BaPbMgBr6 in P-31c was studied in r²SCAN+rVV10, where its volume of the conventional unit cell equals 631.1 Å³ and its number of atoms in the cell equals 18.

Al8Si in I4/mmm was studied in DFT-PBEsol, where its volume of the conventional unit cell (18 atoms) equals 286.3 Å³ and its volume per atom equals 15.91 Å³.